DFT results

CsLiZnSe₂ (cesium lithium zinc selenide) (I4̄m2, no. 119) by WC => electron effective mass m* 0.19 m₀
RbCu₂H₃ (rubidium copper hydride) (Cmcm, no. 63) by r²SCAN => electron effective mass m* 0.45 m₀
NaCd₂GaTe₄ (sodium cadmium gallium telluride) (I4̄2m, no. 121) by r2SCAN+rVV10 => electron effective mass m* 0.15 m₀
LiTl₃F₄ (lithium thallium fluoride) (Pmn2₁, no. 31) by r²SCAN => electron effective mass m* 0.72 m₀